Calculated properties

| Crystal | Symmetry | System | Functional | Result |
|---|---|---|---|---|
| SrCa3Ag8 | R3m | - | r²SCAN | DOS at the Fermi level 0.52 per eV per atom |
| Ag3Cu3Pt | Cmcm | +0.5% equibiaxial strain in (100) | PET-OMat-S (machine-learned potential) | ΔE vs. the undeformed cell 0.280 meV atom⁻¹; half-trace of the in-plane stress tensor (compression negative) 0.601 GPa |
| Na2MgH4 | I4/mmm | - | WC | min. optical phonon freq. at Γ (imag. as negative) 103.1 cm⁻¹ |
| BaP10 | Cmc21 | conduction electrons | r2SCAN with spin–orbit coupling | S (600 K, doping 1e+18 cm⁻³) -724 uV/K; S (600 K, doping 1e+19 cm⁻³) -526 uV/K; S (600 K, doping 1e+20 cm⁻³) -328 uV/K; S (600 K, doping 1e+21 cm⁻³) -137 uV/K |